anatase titanium(IV) oxide (space group I41/amd) by GFN1-xTB (tight binding) -> unit-cell volume (Z = 4) 122.1 Å³
tetragonal PdAuIn4 (space group P4/mmm) by PET-OMat-S (machine-learned potential) -> unit-cell volume (Z = 1) 141.5 Å³, volume per atom 23.59 Å³